Simulation summary

KCsS₂ (space group Imm2, #44) was studied in HSE06, where its unit cell volume (8 atoms) equals 314.0 Å³.
CuBiTe₂ (space group R-3m, #166) was studied in HSE06, where its unit cell volume (hexagonal axes, 12 atoms) equals 324.5 Å³ and its volume per atom equals 27.04 Å³.
SnNBr (space group R-3m, #166) was studied in rev-vdW-DF2, where its unit cell volume (hexagonal axes) equals 345.9 Å³, its number of formula units Z equals 6 and its volume per atom equals 19.22 Å³.
Ca2HfSnO6 (space group Amm2) was studied in PBEsol, where its unit cell volume equals 268.6 Å³, its number of formula units Z equals 2 and its volume per atom equals 13.43 Å³.
Within PBEsol, Ti2SeS (space group Pmc21) is found to have a unit cell volume (8 atoms) of 126.5 Å³.
ScCo4Al8 (space group I4/mmm) was studied in r²SCAN, where its unit cell volume equals 355.2 Å³, its number of formula units Z equals 2 and its volume per atom equals 13.66 Å³.
Within PBEsol, Ta₂LuYO₈ (space group P2, #3) is found to have a unit cell volume (12 atoms) of 143.4 Å³.
Within HSE06, AuAg₃TeSe (space group R3, #146) is found to have a unit cell volume (hexagonal axes, 18 atoms) of 438.6 Å³ and a volume per atom of 24.37 Å³.
Within PET-MAD-S 1.6 (machine-learned potential), ZnN4H8Br2 (space group C2/m) is found to have a unit cell volume (Z = 2) of 314.0 Å³.
Within r²SCAN+rVV10, ZrTbB₄ (space group P6/mmm, #191) is found to have a unit cell volume of 66.84 Å³ and a number of formula units Z of 1.
Within r²SCAN, SnAl₂Pd₈ (space group Immm, #71) is found to have a unit cell volume (22 atoms) of 339.5 Å³.
C₄HN₅ (space group P2₁/c, #14) was studied in r²SCAN+D3(BJ)-ATM, where its unit cell volume (40 atoms) equals 494.2 Å³.
FeV₃Si₄ (space group R3, #146) was studied in MACE-MPA-0 (machine-learned potential), where its unit cell volume (hexagonal axes) equals 302.7 Å³, its number of atoms in the cell equals 24 and its volume per atom equals 12.61 Å³.
Within AM05, InHg₂NaS₄ (space group Cm, #8) is found to have a unit cell volume (Z = 2) of 423.5 Å³ and a volume per atom of 26.47 Å³.
Within HSE06, Ag2ZnSnS4 (space group I-42m) is found to have a unit cell volume of 371.5 Å³ and a number of atoms in the cell of 16.
Within vdW-DF-C09, CuGaO₂ (space group C2/m, #12) is found to have a unit cell volume (8 atoms) of 88.44 Å³.
InCu₄Y (space group F-43m, #216) was studied in r²SCAN, where its unit cell volume equals 370.1 Å³ and its number of atoms in the cell equals 24.
Zn₂(OH)₄·5H₂O (space group C2, #5) was studied in r²SCAN+rVV10, where its unit cell volume (50 atoms) equals 395.5 Å³.
Within r²SCAN, Ce2AsN2 (space group I4/mmm) is found to have a unit cell volume of 194.7 Å³ and a number of atoms in the cell of 10.
Within r²SCAN+rVV10, Zr₂Te₄O₁₁Cl₂ (space group P-1, #2) is found to have a unit cell volume of 638.0 Å³, a number of formula units Z of 2 and a volume per atom of 16.79 Å³.
Within LDA, InGaPAs (space group R3m) is found to have a unit cell volume (hexagonal axes, 12 atoms) of 282.7 Å³.
Within MACE-MPA-0 (machine-learned potential), γ′-Fe₄C (space group Pm-3m, #221) is found to have a unit cell volume of 53.38 Å³, a number of atoms in the cell of 5 and a volume per atom of 10.68 Å³.
RhAg8 (space group I4/mmm) was studied in HSE06, where its unit cell volume (18 atoms) equals 308.6 Å³.
Within r²SCAN, Pt₉Ba₂B₆ (space group P6/mmm, #191) is found to have a unit cell volume (17 atoms) of 267.9 Å³.